## TaCo2B4 [Immm]
DFT-r2SCAN results
enthalpy of formation: -0.48 eV/atom